{"formula": "CuB0.25Ga0.75Se2", "sg": "I-42d", "case": "disordered solid solution", "xc": "HSE06 hybrid DFT", "computed band gap [eV]": 1.63}
{"formula": "AgMgRhF6", "sg": "P-31c", "xc": "r2SCAN meta-GGA", "energy above hull [meV/atom]": 30, "cohesive energy [eV/atom]": 4.03, "density [g/cm³]": 4.65}
{"formula": "NpFe4Al8", "sg": "I4/mmm", "case": "silicon on the aluminum site (SiAl) (14-fold site), 12.5% Si", "xc": "MS1", "remark": "doubtful", "density of states within about 0.4 eV of the Fermi level [states/eV per atom]": 0.799, "spin polarisation near the Fermi level [%]": -61.79, "net spin moment of the cell [μB]": 2.059, "largest spin moment on one atom [μB]": 3.683}
{"formula": "CaPd3B", "sg": "P4mm", "case": "+4.5% shear strain between [001] and [110]", "xc": "HSE06 hybrid DFT", "density of states within about 0.2 eV of the Fermi level [states/eV per atom]": 0.358, "energy relative to the unstrained cell [meV/atom]": 0.831, "shear stress [GPa]": 0.457}
{"formula": "Bi4Ge3O12", "sg": "I-43d", "case": "holes", "xc": "HSE06 + spin-orbit coupling", "highest power factor over relaxation time (300 K) [×10¹⁰ W/(m K² s)]": 7.9, "highest power factor over relaxation time (600 K) [×10¹⁰ W/(m K² s)]": 10, "highest power factor over relaxation time (900 K) [×10¹⁰ W/(m K² s)]": 10}
{"formula": "C10H8F2O2", "sg": "P1", "xc": "r²SCAN+rVV10", "energy of formation [eV per atom]": -0.36}
{"formula": "SnGe3Se3Te", "sg": "Pm", "case": "-2.4% biaxial strain in the (001) plane", "xc": "rVV10", "remark": "without LO-TO splitting", "top optical phonon [cm⁻¹]": 204}
{"formula": "AuH4WNS4", "sg": "I-4", "xc": "DD-PBE0+SOC", "computed smallest direct gap [eV]": 2.744}
{"formula": "YSc3Se6", "sg": "P21/m", "case": "N on Se's site, site 2e at 0.45 0.25 0.11, in the growth that favours it most", "xc": "r²SCAN with HSE06 band edges", "formation energy with Fermi level at valence band top (charge 0) [eV]": 1.78, "formation energy with Fermi level at valence band top (charge -1) [eV]": 1.81}
{"formula": "MgSb2S4", "sg": "Pnma", "case": "(001) surface", "xc": "r²SCAN+rVV10", "surface ionization energy [eV]": 6.12}
{"formula": "ZnSeO3·H2O", "sg": "P2_1/c", "xc": "r²SCAN+rVV10", "isochoric specific heat at 298 K [J/(g K)]": 0.617}
{"formula": "Hg3ZnSTe3", "sg": "R3m", "case": "+3.6% shear strain between [11-20] and [0001]", "xc": "HSE06 hybrid DFT", "mean distance to the nearest neighbour [Å]": 2.593, "shortest distance from Hg to its first shell of neighbours [Å]": 2.619, "longest distance from Hg to its first shell of neighbours [Å]": 2.909}